First-principles data

At the DFT-LDA level, BeCdZn2S4 [I-42m] shows a unit-cell volume (Z = 2) of 294.9 Å³.
At the r2SCAN meta-GGA level, MoGa2Si [P21/c] shows a unit-cell volume (Z = 4) of 294.4 Å³ and a volume per atom of 18.40 Å³.
At the DFT (PBEsol) level, VCoCuAl [P4mm] (remark: doubtful) shows a unit-cell volume of 47.68 Å³, a number of atoms in the cell of 4 and a volume per atom of 11.92 Å³.
According to r²SCAN+rVV10, Ni₂Au [Fd-3m] has a unit-cell volume (Z = 8) of 299.0 Å³.